According to DFT-r2SCAN, AlMnV6 in Pm-3, #200 has a Vzz(V) of 4.26 ×10²¹ V/m², a (Vxx − Vyy)/Vzz at the V site of 0.57, a V quadrupolar coupling constant CQ (absolute value) of 5.35 MHz, a V NQR frequency ν_NQR (highest line) of 1.11 MHz, a Vzz(Mn) of 0.00 ×10²¹ V/m² and a Vzz(Al) of 0.00 ×10²¹ V/m².
According to r2SCAN+rVV10, C5H5CdIN6O in P21/c, #14 has a Vzz(Cd) of -2.62 ×10²¹ V/m², a (Vxx − Vyy)/Vzz at the Cd site of 0.21, a Vzz(O) of -12.8 ×10²¹ V/m², a (Vxx − Vyy)/Vzz at the O site of 0.83, an O quadrupolar coupling constant CQ (absolute value) of 7.94 MHz and an O NQR frequency ν_NQR (highest line) of 2.16 MHz.
At the DFT-r2SCAN level, AlRuMnTa in P4mm, #99 shows a Vzz(Al) of -1.27 ×10²¹ V/m², a (Vxx − Vyy)/Vzz at the Al site of 0.11, an Al quadrupolar coupling constant CQ (absolute value) of 4.50 MHz and an Al NQR frequency ν_NQR (highest line) of 1.35 MHz.
According to DFT-r2SCAN, ordered MgRh2Sn0.5Ge0.5 in P4/mmm, #123 has a Vzz(Rh) of 0.29 ×10²¹ V/m², a (Vxx − Vyy)/Vzz at the Rh site of 0.38, a Vzz(Sn) of 0.05 ×10²¹ V/m², a (Vxx − Vyy)/Vzz at the Sn site of 0.00, a Vzz(Ge) of -0.44 ×10²¹ V/m² and a (Vxx − Vyy)/Vzz at the Ge site of 0.00.
According to DFT-r2SCAN, Ga3ZnSc4 in Pmm2, #25 has a Vzz(Zn) of 4.26 ×10²¹ V/m², a (Vxx − Vyy)/Vzz at the Zn site of 0.36, a Zn quadrupolar coupling constant CQ (absolute value) of 12.6 MHz and a Zn NQR frequency ν_NQR (highest line) of 3.68 MHz.
According to DFT-r2SCAN, ordered CuTe0.25Se0.75 in Pmn21, #31 has a Vzz(Te) of -19.8 ×10²¹ V/m² and a (Vxx − Vyy)/Vzz at the Te site of 0.04.
At the r2SCAN+rVV10 level, ZnCd2AsI3 in Pm, #6 shows a Vzz(Zn) of -7.46 ×10²¹ V/m², a (Vxx − Vyy)/Vzz at the Zn site of 0.28, a Zn quadrupolar coupling constant CQ (absolute value) of 22.0 MHz, a Zn NQR frequency ν_NQR (highest line) of 6.51 MHz, a Vzz(As) of 2.71 ×10²¹ V/m² and a (Vxx − Vyy)/Vzz at the As site of 0.58.
At the DFT-r2SCAN level, Au4La2Ge3Sb in P-4m2, #115 shows a Vzz(La) of 3.35 ×10²¹ V/m², a (Vxx − Vyy)/Vzz at the La site of 0.24, a La quadrupolar coupling constant CQ (absolute value) of 16.7 MHz, a La NQR frequency ν_NQR (highest line) of 3.56 MHz, a Vzz(Sb) of -15.2 ×10²¹ V/m² and a (Vxx − Vyy)/Vzz at the Sb site of 0.00.
According to DFT-r2SCAN, IrPaS4 in Cccm, #66 has a Vzz(Pa) of -11.0 ×10²¹ V/m².
At the DFT-r2SCAN level, ZnRuY2 in P4/mmm, #123 shows a Vzz(Zn) of 0.67 ×10²¹ V/m², a (Vxx − Vyy)/Vzz at the Zn site of 0.00, a Zn quadrupolar coupling constant CQ (absolute value) of 1.97 MHz and a Zn NQR frequency ν_NQR (highest line) of 0.590 MHz.
At the DFT-r2SCAN level, Pt6Ba2BAs in R-3m, #166 shows a Vzz(Ba) of -6.22 ×10²¹ V/m², a (Vxx − Vyy)/Vzz at the Ba site of 0.00, a Ba quadrupolar coupling constant CQ (absolute value) of 35.5 MHz, a Ba NQR frequency ν_NQR (highest line) of 17.7 MHz, a Vzz(B) of 0.59 ×10²¹ V/m² and a (Vxx − Vyy)/Vzz at the B site of 0.01.
According to r2SCAN+rVV10, BiBa2Na2Sb in P-6m2, #187 has a Vzz(Ba) of 0.75 ×10²¹ V/m², a (Vxx − Vyy)/Vzz at the Ba site of 0.00, a Ba quadrupolar coupling constant CQ (absolute value) of 4.27 MHz, a Ba NQR frequency ν_NQR (highest line) of 2.13 MHz, a Vzz(Bi) of 4.46 ×10²¹ V/m² and a (Vxx − Vyy)/Vzz at the Bi site of 0.00.
According to DFT-r2SCAN, Pd12SrSi6 in R-3m, #166 has a Vzz(Sr) of -3.46 ×10²¹ V/m², a (Vxx − Vyy)/Vzz at the Sr site of 0.00, a Sr quadrupolar coupling constant CQ (absolute value) of 25.5 MHz, a Sr NQR frequency ν_NQR (highest line) of 4.25 MHz, a Vzz(Si) of 2.20 ×10²¹ V/m² and a (Vxx − Vyy)/Vzz at the Si site of 0.61.
At the DFT-r2SCAN level, InRh7 in Fm-3m, #225 shows a Vzz(In) of 0.00 ×10²¹ V/m².
At the r2SCAN+U+rVV10 level, CrHgSbCl6 in P312, #149 shows a Vzz(Cr) of 0.006 ×10²¹ V/m², a Cr quadrupolar coupling constant CQ (absolute value) of 0.020 MHz, a Cr NQR frequency ν_NQR (highest line) of 0.010 MHz, a Vzz(Sb) of 2.46 ×10²¹ V/m² and a (Vxx − Vyy)/Vzz at the Sb site of 0.06.
According to DFT-r2SCAN, LaNiCuAl in R3m has a Vzz(Al) of 3.77 ×10²¹ V/m², a (Vxx − Vyy)/Vzz at the Al site of 0.00, an Al quadrupolar coupling constant CQ (absolute value) of 13.3 MHz and an Al NQR frequency ν_NQR (highest line) of 4.00 MHz.
At the DFT-r2SCAN level, ordered Ba0.5Ca0.5Al2O4 in Imm2, #44 shows a Vzz(Ba) of -11.3 ×10²¹ V/m², a (Vxx − Vyy)/Vzz at the Ba site of 0.13, a Ba quadrupolar coupling constant CQ (absolute value) of 64.3 MHz, a Ba NQR frequency ν_NQR (highest line) of 32.3 MHz, a Vzz(Ca) of -2.80 ×10²¹ V/m² and a (Vxx − Vyy)/Vzz at the Ca site of 0.34.
At the DFT-r2SCAN level, RbMgSn in C2/m shows a Vzz(Rb) of -1.37 ×10²¹ V/m², a (Vxx − Vyy)/Vzz at the Rb site of 0.84, a Rb quadrupolar coupling constant CQ (absolute value) of 4.43 MHz, a Rb NQR frequency ν_NQR (highest line) of 2.46 MHz, a Vzz(Mg) of 1.79 ×10²¹ V/m² and a (Vxx − Vyy)/Vzz at the Mg site of 0.45.
At the DFT-r2SCAN level, In4IrRuSr2 in Amm2, #38 shows a Vzz(Ru) of -5.83 ×10²¹ V/m², a Ru quadrupolar coupling constant CQ (absolute value) of 64.8 MHz and a Ru NQR frequency ν_NQR (highest line) of 19.4 MHz.
According to r2SCAN+rVV10, Sc4GeBr6 in Pbam, #55 has a Vzz(Ge) of -1.88 ×10²¹ V/m², a (Vxx − Vyy)/Vzz at the Ge site of 0.40, a Ge quadrupolar coupling constant CQ (absolute value) of 8.90 MHz and a Ge NQR frequency ν_NQR (highest line) of 1.46 MHz.
According to DFT-r2SCAN, Ag2GaAl3 in P63/mmc has a Vzz(Ag) of -3.60 ×10²¹ V/m², a (Vxx − Vyy)/Vzz at the Ag site of 0.00, a Vzz(Ga) of -7.69 ×10²¹ V/m², a (Vxx − Vyy)/Vzz at the Ga site of 0.00, a Ga quadrupolar coupling constant CQ (absolute value) of 31.8 MHz and a Ga NQR frequency ν_NQR (highest line) of 15.9 MHz.
According to r2SCAN+rVV10, Na2TeBr6 in R-3 has a Vzz(Br) of 37.0 ×10²¹ V/m², a (Vxx − Vyy)/Vzz at the Br site of 0.04, a Br quadrupolar coupling constant CQ (absolute value) of 276 MHz and a Br NQR frequency ν_NQR (highest line) of 138 MHz.
According to r2SCAN+U, Rb2FeIF6 in I4/mmm has a Vzz(Rb) of 0.61 ×10²¹ V/m², a (Vxx − Vyy)/Vzz at the Rb site of 0.00, a Rb quadrupolar coupling constant CQ (absolute value) of 1.98 MHz, a Rb NQR frequency ν_NQR (highest line) of 0.990 MHz, a Vzz(Fe) of 11.6 ×10²¹ V/m² and a (Vxx − Vyy)/Vzz at the Fe site of 0.00.
According to DFT-r2SCAN, NiPaAs in P-6m2, #187 has a Vzz(Ni) of -0.66 ×10²¹ V/m², a (Vxx − Vyy)/Vzz at the Ni site of 0.00, a Ni quadrupolar coupling constant CQ (absolute value) of 2.57 MHz, a Ni NQR frequency ν_NQR (highest line) of 1.28 MHz, a Vzz(As) of -3.26 ×10²¹ V/m² and a (Vxx − Vyy)/Vzz at the As site of 0.00.